Simulation summary

At the r2SCAN meta-GGA level, Mg1 Na1 O4 V1 in Pc shows a net moment per formula unit of 0.00 μB.